ZrSiO4 in F-43m; SevenNet-0 (machine-learned potential); volume of the unit cell: 575.8 Å³; number of formula units Z: 4; volume per atom: 23.99 Å³
rhombohedral GaIn₄N₅ in No. 166; CAM-B3LYP; unit-cell volume (hexagonal axes, 30 atoms): 355.0 Å³
orthorhombic In₃P₂As in No. 31; PET-OMAD-S (machine-learned potential); volume of the conventional unit cell: 315.8 Å³; number of formula units Z: 2
orthorhombic Al₄Au₃Ho₂Si₂ in No. 65; DFT (r2SCAN); unit cell volume: 413.8 Å³; number of formula units Z: 2; volume per atom: 18.81 Å³
tetragonal GeTe₂ in No. 142; DFT (r2SCAN); cell volume V: 3539 Å³; number of formula units Z: 32
cubic UGdSr₂O₆ in No. 225; r2SCAN+U; unit cell volume (40 atoms): 662.8 Å³; volume per atom: 16.57 Å³
tetragonal Cu₅Zr₃ in No. 123; MACE-MPA-0 (machine-learned potential); volume of the unit cell (Z = 1): 129.0 Å³
GaAlAs2 in Pmn21; DFT-PBE; unit cell volume: 188.8 Å³; number of formula units Z: 2; volume per atom: 23.60 Å³